r2SCAN run on orthorhombic SrYRh2In4 in Amm2 finished: single-crystal elastic constant C44 = 21.7 GPa, single-crystal elastic constant C55 = 37.7 GPa, single-crystal elastic constant C66 = 62.6 GPa
r2SCAN run on rhombohedral Zr2FeNiSb2 in R3m finished: single-crystal elastic constant C11 = 243 GPa, single-crystal elastic constant C12 = 83.2 GPa, single-crystal elastic constant C13 = 91.4 GPa, single-crystal elastic constant C33 = 235 GPa, single-crystal elastic constant C44 = 90.0 GPa, single-crystal elastic constant C14 = 15.0 GPa
r2SCAN run on tetragonal ScMg4Zn5 in P4/mmm finished: single-crystal elastic constant C11 = 76.5 GPa, single-crystal elastic constant C12 = 54.4 GPa, single-crystal elastic constant C13 = 53.5 GPa, single-crystal elastic constant C33 = 75.9 GPa, single-crystal elastic constant C44 = 57.7 GPa, single-crystal elastic constant C66 = 57.4 GPa
r2SCAN run on monoclinic Sc2MgHfAs4 in P2/m finished: single-crystal elastic constant C11 = 170 GPa, single-crystal elastic constant C12 = 48.0 GPa, single-crystal elastic constant C13 = 59.7 GPa, single-crystal elastic constant C22 = 169 GPa, single-crystal elastic constant C23 = 59.4 GPa, single-crystal elastic constant C33 = 154 GPa